Computed values

At the PET-OMAD-S (machine-learned potential) level, PtHg₂ (P4/mmm) shows an entropy (298.15 K) of 152.58 J/(mol K).
According to r²SCAN+rVV10, harmonic, at constant volume, ZnBeGe₂N₄ (Pmn2₁) (element: Ge) has a molar heat capacity at constant volume at 298 K (harmonic, r²SCAN) of 128.0 J/(mol K).
At the PET-OMAD-S (machine-learned potential) level, Ga₂AlP₂Sb (P3m1) shows a softest optical mode frequency at q = 0 (negative if unstable) of 52.72 cm^-1, an average linear thermal expansion coefficient at 300 K of 3.557 ppm/K, a CTE perpendicular to c at 300 K of 6.128 ppm/K, a linear expansion coefficient α∥c at 300 K of -1.585 ppm/K, a Grüneisen γ(300 K) of 0.446 and a Cp(300 K) of 134.10 J/(mol K).
According to PET-OMAD-S (machine-learned potential), NbW₃ (Fm-3m) has an average linear thermal expansion coefficient at 300 K of 5.059 ppm/K, a Grüneisen γ(300 K) of 1.604, a Cp(300 K) of 95.16 J/(mol K) and an entropy (298.15 K) of 130.76 J/(mol K).
At the PET-OMAD-S (machine-learned potential) level, BaMg2Bi2 (C2/m) shows an average linear thermal expansion coefficient at 300 K of 16.09 ppm/K, a Grüneisen γ(300 K) of 1.296, a Cp(300 K) of 122.80 J/(mol K) and an entropy (298.15 K) of 221.15 J/(mol K).
At the r²SCAN, quasi-harmonic to first order, at constant pressure level, hexagonal TiB₂ shows a heat capacity at constant pressure at 300 K (r2SCAN) of 44.4 J/(mol K). Measurements on TiB2 (P6/mmm) find a heat capacity of 43.8 J/(mol K) (hexagonal, ceramic, 300 K).
At the PET-OMAD-S (machine-learned potential) level, KZnAs (P6₃/mmc) shows a softest optical mode frequency at q = 0 (negative if unstable) of 45.87 cm^-1, an average linear thermal expansion coefficient at 300 K of 25.85 ppm/K, a CTE perpendicular to c at 300 K of 12.96 ppm/K, a linear expansion coefficient α∥c at 300 K of 51.64 ppm/K, a Grüneisen γ(300 K) of 1.621 and a Cp(300 K) of 74.76 J/(mol K).
At the PET-OMAD-S (machine-learned potential) level, RuIr (P-6m2) shows a softest optical mode frequency at q = 0 (negative if unstable) of 181.1 cm^-1, an average linear thermal expansion coefficient at 300 K of 6.567 ppm/K, a CTE perpendicular to c at 300 K of 5.473 ppm/K, a linear expansion coefficient α∥c at 300 K of 8.755 ppm/K, a Grüneisen γ(300 K) of 2.442 and a Cp(300 K) of 47.44 J/(mol K).